DFT results

1. Pt$_2$SeO$_5$ [P$\bar{1}$]: r²SCAN+rVV10 unit cell volume 655.2 Å³, number of formula units Z 6